Calculated properties

With r²SCAN+rVV10, we obtain for Co5SiP2 (space group #119) a cell volume V of 198.1 Å³ and a number of atoms in the cell of 16.

Calculations on Cs4TlCl5 (space group #79) with DFT-r2SCAN yield a cell volume V of 820.8 Å³, a number of atoms in the cell of 20 and a volume per atom of 41.04 Å³.

With DFT-r2SCAN, we obtain for Cu2AuAsSe4 (space group I-42m) a cell volume V of 361.9 Å³ and a number of atoms in the cell of 16.

Calculations on TaV2Ni6Hg3 (space group Cmmm) with BEEF-vdW yield a cell volume V of 355.4 Å³, a number of formula units Z of 2 and a volume per atom of 14.81 Å³.

Calculations on ZrMoN2 (space group #166) with DFT-PBE yield a cell volume V (hexagonal axes) of 132.9 Å³ and a number of formula units Z of 3.

Calculations on NiNbO4 (space group #13) with DFT-PBEsol yield a cell volume V (Z = 2) of 121.5 Å³.

With mBEEF, we obtain for LaZnGa2 (space group #123) a cell volume V (Z = 1) of 86.78 Å³.

With r²SCAN+rVV10, we obtain for RbZnSb (space group #129) a cell volume V of 182.3 Å³, a number of formula units Z of 2 and a volume per atom of 30.39 Å³.

With HSE12s+SOC, we obtain for infinite-layer SrCuO2 a cell volume V (4 atoms) of 52.12 Å³ and a volume per atom of 13.03 Å³.

Calculations on NbFeGe (space group #189) with r²SCAN+rVV10 yield a cell volume V of 130.7 Å³ and a number of formula units Z of 3.

With Stillinger-Weber (force field), we obtain for CdZn3S3Se (space group #160) a cell volume V (hexagonal axes) of 523.2 Å³ and a number of formula units Z of 3.

Calculations on HfZrN2 (space group #123) with DFT-PBE yield a cell volume V of 47.58 Å³ and a number of formula units Z of 1.

With PET-OMat-S (machine-learned potential), we obtain for CrF3 (space group R-3c) a cell volume V (hexagonal axes) of 307.5 Å³, a number of formula units Z of 6 and a volume per atom of 12.81 Å³.

Calculations on MgHg3Te4 (space group #38) with PET-OMat-S (machine-learned potential) yield a cell volume V of 581.2 Å³ and a number of formula units Z of 2.

Calculations on CdB2O4 (space group Cccm) with DFT (LDA) yield a cell volume V of 257.4 Å³, a number of formula units Z of 4 and a volume per atom of 9.191 Å³.

With DFT-PBEsol, we obtain for RuMoSi4C6 (space group #156) a cell volume V (12 atoms) of 131.4 Å³.

Calculations on FeAgCu2 (space group #119) with MACE-MPA-0 (machine-learned potential) yield a cell volume V (8 atoms) of 109.5 Å³.

With r²SCAN+U, we obtain for Fr3Ni2Cl7 (space group Cmmm) a cell volume V of 749.3 Å³ and a number of atoms in the cell of 24.

With r²SCAN+U, we obtain for monoclinic tungsten dioxide a cell volume V (Z = 4) of 137.0 Å³.

Calculations on ordered RbNa0.5Li0.5ZnO2 (space group #8) with r²SCAN+rVV10 yield a cell volume V of 294.9 Å³ and a number of atoms in the cell of 20.

With r²SCAN+rVV10, we obtain for Sr(CF4)6(PF6)2 (space group #148) a cell volume V (hexagonal axes, 135 atoms) of 1775 Å³.

With DFT-PBE, we obtain for AgCd3Te4 (space group #215) a cell volume V of 280.6 Å³ and a number of atoms in the cell of 8.

Calculations on NbW4Co5 (space group #123) with r²SCAN+rVV10 yield a cell volume V of 131.1 Å³ and a number of atoms in the cell of 10.

With DFT-PBEsol, we obtain for TlNaCdSnS4 (space group #82) a cell volume V of 413.4 Å³, a number of atoms in the cell of 16 and a volume per atom of 25.84 Å³.